bcc niobium
functional: r²SCAN
conventional cell volume: 36.09 Å³
number of atoms in the cell: 2
volume per atom: 18.04 Å³

cubic ordered Cs₀.₇₅K₀.₂₅H in Pm-3m
functional: DFT-LDA
cell volume V (8 atoms): 215.7 Å³

rhombohedral bismuth telluride in R-3m
functional: MACE-MPA-0+D3(BJ) (machine-learned potential)
cell volume (hexagonal axes): 508.2 Å³
number of atoms in the cell: 15
volume per atom: 33.88 Å³

monoclinic ordered Ga₀.₂₅Sc₀.₂₅In₀.₅N in Cm
functional: GGA-PBEsol
unit cell volume: 183.7 Å³
number of atoms in the cell: 16

CoAg in Cmmm
functional: EAM (force field)
unit-cell volume (Z = 2): 57.20 Å³

monoclinic K₅H₃F₂ in C2/m
functional: PBEsol+D3
unit cell volume (20 atoms): 400.0 Å³

BaSrIn4O8 in P1
functional: MACE-MPA-0 (machine-learned potential)
unit cell volume: 232.9 Å³
number of formula units Z: 1

CsKZn2P2 in P-3m1
functional: vdW-DF
conventional cell volume: 167.8 Å³
number of atoms in the cell: 6
volume per atom: 27.97 Å³

cubic Pt₃Li₂B in P4₃32
functional: r2SCAN+D3
conventional cell volume (Z = 4): 307.4 Å³
volume per atom: 12.81 Å³

rhombohedral Zr₄C₂AsO in R-3m
functional: SevenNet-l3i5 (machine-learned potential)
volume of the conventional unit cell (hexagonal axes): 355.4 Å³
number of atoms in the cell: 24

cubic perovskite lanthanum aluminate
functional: HSE
unit cell volume (Z = 1): 53.85 Å³
volume per atom: 10.77 Å³

Ti3InC in Cmmm
functional: r2SCAN+D3(BJ)
volume of the conventional unit cell (Z = 4): 309.8 Å³

cubic TiHf₃N₄ in Pm-3m
functional: GGA-PBEsol
unit cell volume: 87.76 Å³
number of formula units Z: 1
volume per atom: 10.97 Å³

Pb4Sn3S7 in Imm2
functional: GGA-PBEsol
volume of the conventional unit cell (28 atoms): 695.8 Å³
volume per atom: 24.85 Å³

orthorhombic CuRhLa in Imma
functional: r²SCAN
unit cell volume (Z = 4): 219.7 Å³

monoclinic In₂ScYN₄ in Cm
functional: DFT-LDA
unit-cell volume: 198.5 Å³
number of formula units Z: 2